r²SCAN predicts that trigonal Mg2Ga7 in P-31m, no. 162 has an energy above hull of 127 meV/atom, a cohesive energy of 2.57 eV/atom, a states at Fermi level of 0.32 per eV per atom, an unenhanced Sommerfeld coefficient of 6.84 mJ/(mol K²) and a density of 5.28 g/cm³.

r²SCAN predicts that Pt9AuAl2 in P4/mmm has an energy above hull of 38 meV/atom, a cohesive energy of 5.60 eV/atom, a states at Fermi level of 0.88 per eV per atom, an unenhanced Sommerfeld coefficient of 24.8 mJ/(mol K²), a density of 18.4 g/cm³ and a formation energy with spin-orbit coupling of -0.436 eV/atom.